DFT results

Task: estimate the r²SCAN+rVV10 result for PdRu6 in R-3m.
Answer: ΔE_f 0.13 eV atom⁻¹

Task: estimate the r²SCAN+U+rVV10 result for CuSi2O5 in C2/m.
Answer: ΔE_f -2.46 eV atom⁻¹

Q: What does r²SCAN+rVV10 give for La6Co2Pt in P-31m?
A: The ΔE_f is -0.20 eV atom⁻¹.

Task: estimate the MACE-MPA-0+D3(BJ) (machine-learned potential) result for Ba2GaSbO6 in Fm-3m.
Answer: ΔE_f -2.43 eV atom⁻¹

Task: estimate the WC result for Ba2Cu2HfSe4S in Cm (remark: doubtful: it includes the strain energy of another functional's geometry).
Answer: ΔE_f -1.39 eV atom⁻¹

Task: estimate the r2SCAN meta-GGA result for LaTaSi in P4/nmm.
Answer: ΔE_f -0.57 eV atom⁻¹

Q: What does RPA@r²SCAN give for Sr2AuP in R3m?
A: The ΔE_f is -0.97 eV atom⁻¹.

Q: What does SevenNet-0 (machine-learned potential) give for NaGaO2 in I-42d?
A: The ΔE_f is -1.90 eV atom⁻¹.

Task: estimate the DFT (PBEsol) result for Sc2TeN in P4/mmm.
Answer: ΔE_f -0.69 eV atom⁻¹

Task: estimate the DFT-LDA result for Mg5Sb in Cmmm (remark: doubtful: it includes the strain energy of another functional's geometry).
Answer: ΔE_f -0.12 eV atom⁻¹

Q: What does r²SCAN+rVV10 give for USbSe in P4/nmm?
A: The ΔE_f is -1.19 eV atom⁻¹.

Q: What does DFT (PBEsol) give for SrBi2S6 in P-31m?
A: The ΔE_f is -0.29 eV atom⁻¹.